DFT results

[DFT-PBE] Li2SnN2 [P-3m1]: volume of the conventional unit cell (5 atoms) = 51.50 Å³, volume per atom = 10.30 Å³
[DFT-r2SCAN] lithium lanthanum antimonide (Li3LaSb2) [P-3m1, #164]: volume of the conventional unit cell (6 atoms) = 139.7 Å³, volume per atom = 23.28 Å³